{"formula": "Li4Ni3Pd3Nb2O16", "sg": "P1", "xc": "r2SCAN+U", "unit cell volume [Å³]": 306.6, "number of formula units Z": 1}
{"formula": "monoclinic Fe(CN)2", "sg": "C2/m, No. 12", "xc": "r²SCAN", "cell volume [Å³]": 137.1, "number of formula units Z": 2}
{"formula": "trigonal CdZnS2", "sg": "P3m1, No. 156", "xc": "PET-OMAD-S (machine-learned potential)", "unit cell volume [Å³]": 87.59, "number of formula units Z": 1}
{"formula": "CuPt-ordered Ga0.5Al0.5As", "sg": "R3m, No. 160", "xc": "r²SCAN", "cell volume V (hexagonal axes, 12 atoms) [Å³]": 273.9}
{"formula": "monoclinic Si3C", "sg": "C2/m, No. 12", "xc": "GGA-PBEsol", "unit cell volume (16 atoms) [Å³]": 233.4}
{"formula": "hexagonal TaV5N6", "sg": "P-6m2, No. 187", "xc": "GGA-PBE", "volume of the conventional unit cell (Z = 1) [Å³]": 109.3}
{"formula": "Hg6SSe3Te2", "sg": "P3m1", "xc": "DFT-LDA", "conventional cell volume (12 atoms) [Å³]": 353.1}
{"formula": "Pt4Cu3Si", "sg": "Im-3m", "xc": "r²SCAN", "unit cell volume [Å³]": 214.4, "number of formula units Z": 2}